First-principles data

With r2SCAN, we obtain for the (100) Ti₃PdAl₂ surface in Cmmm, No. 65 (3.8 Å thick film) a mean nearest-neighbour (NN) spacing of 2.589 Å, a separation of the film's two opposite outermost atomic planes of 2.181 Å and a shortest interatomic distance of 2.525 Å.
With HSE06, we obtain for Ba4SSe3 in P4/mmm (on the lattice of Sr4SSe3) a mean nearest-neighbour (NN) spacing of 3.085 Å and a mean bond length between the Ba site and its 6 nearest neighbours of 3.107 Å.
Calculations on TlBiS2 in R3m (on the lattice of TlBiSe2) with HSE06 yield a mean nearest-neighbour (NN) spacing of 2.911 Å and an average distance from the S site to its first coordination shell of 2.946 Å.
Calculations on K₂Li₂HfS₄ in C2/m, No. 12 (under +3.38% shear between [010] and [001]) with HSE06 yield a mean nearest-neighbour (NN) spacing of 2.559 Å, a shortest bond length from S to its first coordination sphere of 2.332 Å and a longest S–neighbour distance in the first coordination sphere of 2.612 Å.
Calculations on the (110) brannerite UTi₂O₆ surface (6.8 Å thick film) with PBEsol yield a mean nearest-neighbour (NN) spacing of 1.888 Å, a separation of the film's two opposite outermost atomic planes of 5.861 Å and a shortest interatomic distance of 1.799 Å.
Calculations on Pt₂TaS₆ in C2/m, No. 12 (using the Zr₂TaS₆ cell parameters) with r²SCAN+rVV10 yield a mean nearest-neighbour (NN) spacing of 2.422 Å and a mean bond length between the Pt site and its 6 nearest neighbours of 2.417 Å.
With r2SCAN, we obtain for YIrAgAl₅ in C2/m, No. 12 ([010] axis strained by +2%, remaining dimensions unchanged) a mean nearest-neighbour (NN) spacing of 2.591 Å, a shortest bond length from Ag to its first coordination sphere of 2.556 Å and a longest Ag–neighbour distance in the first coordination sphere of 2.780 Å.
With r2SCAN, we obtain for the (100) surface of Sc3Zn7Ga2 in C2/m (8.5 Å film) a mean nearest-neighbour (NN) spacing of 2.602 Å, a separation of the film's two opposite outermost atomic planes of 6.912 Å and a shortest interatomic distance of 2.424 Å.
Calculations on the (010) CsMgInAs₂ surface in C2/m, No. 12 (4.4 Å thick film) with r2SCAN yield a mean nearest-neighbour (NN) spacing of 2.737 Å, a separation of the film's two opposite outermost atomic planes of 2.846 Å and a shortest interatomic distance of 2.504 Å.
Calculations on the (101̄1) CaZn₂Sb₂ surface in P3̄m1, No. 164 (10.2 Å thick film) with r2SCAN yield a mean nearest-neighbour (NN) spacing of 2.739 Å, a separation of the film's two opposite outermost atomic planes of 7.591 Å and a shortest interatomic distance of 2.589 Å.
With r2SCAN, we obtain for SrNiSi₂ in Cmcm, No. 63 (using the SrNiGe₂ cell parameters) a mean nearest-neighbour (NN) spacing of 2.599 Å and an average distance from the Si site to its first coordination shell of 2.460 Å.
Calculations on the (110) surface of Ca4Mg in P-421c (14.9 Å film) with r2SCAN yield a mean nearest-neighbour (NN) spacing of 3.462 Å, a separation of the film's two opposite outermost atomic planes of 13.14 Å and a shortest interatomic distance of 3.318 Å.
With HSE06, we obtain for the (100) MgZn₂Se₃ surface in I4̄m2, No. 119 (10.1 Å thick film) a mean nearest-neighbour (NN) spacing of 2.454 Å, a separation of the film's two opposite outermost atomic planes of 8.527 Å and a shortest interatomic distance of 2.403 Å.
Calculations on Sb₃AlN₃P in P3m1, No. 156 (using the In₃AlN₃P cell parameters) with r2SCAN yield a mean nearest-neighbour (NN) spacing of 2.176 Å and an average distance from the Sb site to its first coordination shell of 2.311 Å.
Calculations on YTiZr₆ in P6̄m2, No. 187 (using the ScTiZr₆ cell parameters) with r2SCAN yield a mean nearest-neighbour (NN) spacing of 3.135 Å and a mean bond length between the Y site and its 12 nearest neighbours of 3.193 Å.
With r2SCAN, we obtain for Rb₄SSe in R3̄m, No. 166 (using the Cs₄SSe cell parameters) a mean nearest-neighbour (NN) spacing of 3.563 Å and an average distance from the Rb site to its first coordination shell of 3.821 Å.
Calculations on the (100) Ti₂VC₃ surface in I4/mmm, No. 139 (7.5 Å thick film) with r2SCAN yield a mean nearest-neighbour (NN) spacing of 2.041 Å, a separation of the film's two opposite outermost atomic planes of 6.096 Å and a shortest interatomic distance of 1.955 Å.
With r2SCAN, we obtain for IrNiCuAl in F-43m (on the lattice of IrPtCuAl) a mean nearest-neighbour (NN) spacing of 2.592 Å and a mean bond length between the Ni site and its 8 nearest neighbours of 2.592 Å.
Calculations on a (101̄1)-oriented slab of V₇Co₆ (thickness of about 8 Å, with substitution of the outermost Co by Rh) with PBEsol (remark: doubtful: the cells may differ in a second way, such as a distortion that only some of them made, so their differences needn't come from the stated change) yield a mean nearest-neighbour (NN) spacing of 2.363 Å, a thickness d from the bottommost to the topmost atom of 7.556 Å and a nearest-neighbor distance between a substituted site and the rest of the film of 2.459 Å.
Calculations on the (010) FrRbO₄ surface in C2/m, No. 12 (8.5 Å thick film) with r2SCAN yield a mean nearest-neighbour (NN) spacing of 1.852 Å, a separation of the film's two opposite outermost atomic planes of 6.475 Å and a shortest interatomic distance of 1.304 Å.
With r²SCAN+D3(BJ), we obtain for 2H-SnS₂ in P3̄m1, No. 164 (under +2.25% shear between [11̄00] and [0001]) a mean nearest-neighbour (NN) spacing of 2.567 Å, a shortest bond length from S to its first coordination sphere of 2.567 Å and a longest S–neighbour distance in the first coordination sphere of 2.573 Å.
With PBEsol, we obtain for a (001)-oriented slab of MnO₂ (thickness of about 10 Å, with substitution of the outermost O by S) a mean nearest-neighbour (NN) spacing of 1.900 Å, a thickness d from the bottommost to the topmost atom of 11.75 Å and a nearest-neighbor distance between a substituted site and the rest of the film of 2.202 Å.
Calculations on VMo₃S₇Se in Cm, No. 8 ([001] axis strained by -3%, remaining dimensions unchanged) with r²SCAN+D3(BJ) yield a mean nearest-neighbour (NN) spacing of 2.368 Å, a shortest bond length from Se to its first coordination sphere of 2.497 Å and a longest Se–neighbour distance in the first coordination sphere of 2.512 Å.
With r²SCAN+D3(BJ), we obtain for BiSb₅Te₉ in P3m1, No. 156 (using the InSb₅Te₉ cell parameters) a mean nearest-neighbour (NN) spacing of 3.031 Å and a mean bond length between the Bi site and its 6 nearest neighbours of 3.134 Å.
Calculations on Al2O6BrCl in R3m (on the lattice of Tl2O6BrCl) with HSE06 yield a mean nearest-neighbour (NN) spacing of 1.698 Å and a mean bond length between the Al site and its 9 nearest neighbours of 3.044 Å.
With PBEsol, we obtain for a (001)-oriented slab of Cu₂Al (approximately 8 Å in thickness, {0001}-oriented in the parent hexagonal frame, indium in place of the outermost aluminum) a mean nearest-neighbour (NN) spacing of 2.555 Å, a thickness d from the bottommost to the topmost atom of 7.487 Å and a nearest-neighbor distance between a substituted site and the rest of the film of 2.627 Å.
Calculations on the (010) Ba₂Si surface in Pnma, No. 62 (10.5 Å thick film) with r2SCAN yield a mean nearest-neighbour (NN) spacing of 3.261 Å, a separation of the film's two opposite outermost atomic planes of 8.976 Å and a shortest interatomic distance of 3.210 Å.
Calculations on MnFeGe₂ in P4/mmm, No. 123 (using the MnFeSi₂ cell parameters) with PBEsol yield a mean nearest-neighbour (NN) spacing of 2.381 Å and a mean bond length between the Ge site and its 8 nearest neighbours of 2.381 Å.
Calculations on the (100) Fe₄Co₃Pd surface in I4/mmm, No. 139 (5.8 Å thick film) with PBEsol yield a mean nearest-neighbour (NN) spacing of 2.392 Å, a separation of the film's two opposite outermost atomic planes of 4.161 Å and a shortest interatomic distance of 2.304 Å.
With r2SCAN, we obtain for Ba₄NiAsO₈ in Cmmm, No. 65 (using the Ba₄NiSbO₈ cell parameters) a mean nearest-neighbour (NN) spacing of 2.141 Å and a mean bond length between the As site and its 6 nearest neighbours of 1.893 Å.
With r²SCAN+rVV10, we obtain for a sheet of GeSeTe a mean nearest-neighbour (NN) spacing of 2.652 Å, a lattice parameter a of 3.688 Å and a mean bond length between the Ge site and its 6 nearest neighbours of 2.691 Å.
Calculations on a (110)-oriented slab of Ir₄Co₅ (film thickness ~11 Å, {100}-oriented with respect to the parent cubic axes, Ni in place of the outermost Co) with PBEsol yield a mean nearest-neighbour (NN) spacing of 2.515 Å, a thickness d from the bottommost to the topmost atom of 9.045 Å and a nearest-neighbor distance between a substituted site and the rest of the film of 2.484 Å.